With r²SCAN+rVV10, we obtain for C24H24FeN6O2S2 (space group P-1) an electron mass (at 3° from c) of 1.7 m_e, an electron mass (at 3° from a) of 5.5 m_e and an electron mass (at 2° from the normal to the ac plane) of 36 m_e.
With r2SCAN meta-GGA, we obtain for Sc3SbO7 (space group C2221) a field gradient Vzz (Sb) of 12.4 ×10²¹ V/m², a field gradient's asymmetry (Sb) of 0.18, a quadrupole coupling size (Sb) of 163 MHz and a highest NQR line (Sb) of 48.6 MHz.
Calculations on Sn3Nb2Sc4N3 (space group C2/c) with r2SCAN meta-GGA yield a plasma frequency of 2.90 eV, a rms Fermi velocity of 3.75 ×10⁵ m/s, a resistivity times mean free path of 24.6 ×10⁻¹⁶ Ω m², a lowest plasma frequency of 1.69 eV, a highest plasma frequency of 3.61 eV and a resistivity times mean free path along best axis of 17.6 ×10⁻¹⁶ Ω m².
Calculations on MgGeO3 (space group P-1) (spin polarization neglected) with r2SCAN meta-GGA yield a formation energy of -2.14 eV per atom. Experiment gives MgGeO3 (phase not stated) a formation enthalpy of -1208.3 kJ/mol, or -2.5046 eV/atom (298 K).
Calculations on n-type conduction in rock-salt NaI with r²SCAN+SOC yield a highest power factor over relaxation time (300 K) of 2.2 ×10¹⁰ W/(m K² s), a highest power factor over relaxation time (600 K) of 6.0 ×10¹⁰ W/(m K² s) and a highest power factor over relaxation time (900 K) of 11 ×10¹⁰ W/(m K² s).
With r2SCAN meta-GGA, we obtain for AuNi2Ti3 (space group P-3m1) a plasma frequency of 1.97 eV, a rms Fermi velocity of 1.82 ×10⁵ m/s, a resistivity times mean free path of 26.3 ×10⁻¹⁶ Ω m², a lowest plasma frequency of 1.94 eV, a highest plasma frequency of 2.05 eV and a resistivity times mean free path along best axis of 25.3 ×10⁻¹⁶ Ω m².
Calculations on Zr2FeNi3 (space group R-3m) with r2SCAN meta-GGA yield a nearest neighbours (Fe–Ni) of 2.45 Å and a nearest neighbours (Zr–Ni) of 2.84 Å.
With r2SCAN meta-GGA, we obtain for ScCoB (space group Pnma) a reflectance (450 nm) of 52 %, a reflectance (550 nm) of 51 %, a reflectance (633 nm) of 54 % and a reflectance (650 nm) of 54 %.